compound  symmetry  functional  result
La5ThIn2  P4/mmm  r2SCAN meta-GGA  unit-cell volume (8 atoms) 258.3 Å³
NaZn2GaO4  Pmn21  r2SCAN meta-GGA  unit-cell volume 197.6 Å³; number of atoms in the cell 16
Zr2AsPTeSe  Cm  DFT-LDA  unit-cell volume 241.6 Å³; number of atoms in the cell 12
LuGa3  Pm-3m  SCAN  unit-cell volume 71.00 Å³; number of formula units Z 1